PET-OMat-S (machine-learned potential) predicts that orthorhombic Pt-Ni-Cu-Al compound PtNi6CuAl8 [Pmmm, no. 47] has a cell volume V (Z = 1) of 200.3 Å³ and a volume per atom of 12.52 Å³.
DFT (PBEsol) gives tetragonal Rb2ScCl5 (rubidium scandium chloride) [P4/mmm, no. 123] a unit cell volume (8 atoms) of 254.2 Å³.
DFT (PBEsol) gives orthorhombic W-Mo compound W3Mo [Cmmm, no. 65] a unit cell volume of 125.1 Å³ and a number of formula units Z of 2.
PET-OMat-S (machine-learned potential) gives trigonal ordered LaAgSi0.5Sn0.5 [P3m1, no. 156] a volume of the conventional unit cell of 152.1 Å³ and a number of atoms in the cell of 6.
DFT (PBEsol) gives monoclinic LaCu4Si2 (lanthanum copper silicide) [P2/m, no. 10] a cell volume (Z = 1) of 106.8 Å³.
rVV10 gives NbSnTeS2Se [Cm] a cell volume of 653.1 Å³ and a number of formula units Z of 4.
hybrid DFT (HSE06) predicts that Sn2Ge5C [Cmm2] has a conventional cell volume of 357.2 Å³ and a number of formula units Z of 2.
r²SCAN+U gives tetragonal MnVO4 (manganese vanadium oxide) [I4_1md, no. 109] a cell volume of 229.7 Å³, a number of atoms in the cell of 24 and a volume per atom of 9.570 Å³.
r²SCANh predicts that triclinic KAs3O4Cl2 [P1, no. 1] has a unit cell volume (10 atoms) of 237.6 Å³.
vdW-DF3-opt2 predicts that Au2HfAl [Fm-3m] has a unit cell volume (16 atoms) of 283.8 Å³.
DFT (PBE) predicts that hexagonal Ag4Bi3Sb (silver bismuth antimonide) [P-6m2, no. 187] has a unit cell volume (8 atoms) of 211.4 Å³.
SOGGA gives cubic lanthanum monoxide [I-43m, no. 217] a unit cell volume of 401.9 Å³ and a number of atoms in the cell of 16.
DFT (r2SCAN) gives monoclinic PdAsSe [P2_1/c, no. 14] a cell volume V (Z = 4) of 239.3 Å³ and a volume per atom of 19.94 Å³.
DFT (PBEsol) predicts that cubic cesium hexafluoronickelate(IV) [Fm-3m, no. 225] has a cell volume (36 atoms) of 667.5 Å³.
HISS predicts that cubic nickel monoaluminide [P2_13, no. 198] has a unit cell volume of 94.57 Å³, a number of atoms in the cell of 8 and a volume per atom of 11.82 Å³.
r²SCAN+SOC gives Mo2C [Pbcn] a unit-cell volume of 148.9 Å³ and a number of formula units Z of 4.
DFT (r2SCAN) gives BaHfSi3O9 [P-6c2] a unit-cell volume of 398.2 Å³ and a number of atoms in the cell of 28.
DFT-LDA predicts that trigonal ordered MoSSe0.5Te0.5 [P3m1, no. 156] has a conventional cell volume of 116.6 Å³ and a number of atoms in the cell of 6.
r²SCAN+rVV10 predicts that tetragonal Mg2Sn7Te10 (magnesium tin telluride) [P4/mmm, no. 123] has a cell volume V (Z = 2) of 1181 Å³.
r²SCAN+rVV10 gives ScHfRuPt [F-43m] a volume of the conventional unit cell of 272.7 Å³ and a number of formula units Z of 4.
PET-OMat-S (machine-learned potential) gives Ru3Co [Pmm2] a volume of the conventional unit cell of 52.07 Å³ and a number of atoms in the cell of 4.
DFT (PBE) predicts that γ-Cu3Sn [Fm-3m] has a unit cell volume (Z = 4) of 234.8 Å³.
hybrid DFT (HSE06) gives NbP [R3m] a volume of the unit cell (hexagonal axes) of 189.7 Å³ and a number of formula units Z of 6.
r²SCAN+rVV10 predicts that orthorhombic Ba2ZnTeSe5 [Cmc2_1, no. 36] has a volume of the conventional unit cell of 1035 Å³ and a number of atoms in the cell of 36.